r2SCAN+rVV10 predicts that MgYKTe3 in Cmcm has a field gradient Vzz (K) of -0.27 ×10²¹ V/m², a field gradient's asymmetry (K) of 0.19, a quadrupole coupling size (K) of 0.392 MHz, a highest NQR line (K) of 0.197 MHz, a field gradient Vzz (Y) of 4.07 ×10²¹ V/m² and a field gradient's asymmetry (Y) of 0.06.

r²SCAN gives NiNb2B3 in Fmmm a field gradient Vzz (Ni) of -2.24 ×10²¹ V/m², a field gradient's asymmetry (Ni) of 0.98, a quadrupole coupling size (Ni) of 8.77 MHz and a highest NQR line (Ni) of 5.04 MHz.

r2SCAN+rVV10 gives AcAgCs2I6 in P-3m1 a field gradient Vzz (Cs) of 0.63 ×10²¹ V/m², a field gradient's asymmetry (Cs) of 0.00, a quadrupole coupling size (Cs) of 0.052 MHz, a highest NQR line (Cs) of 0.011 MHz, a field gradient Vzz (Ag) of 3.01 ×10²¹ V/m² and a field gradient's asymmetry (Ag) of 0.00.

r²SCAN gives CuPdCeGe2 in I-4m2 a field gradient Vzz (Pd) of -0.35 ×10²¹ V/m², a field gradient's asymmetry (Pd) of 0.34, a quadrupole coupling size (Pd) of 5.58 MHz, a highest NQR line (Pd) of 1.64 MHz, a field gradient Vzz (Cu) of 0.04 ×10²¹ V/m² and a field gradient's asymmetry (Cu) of 0.06.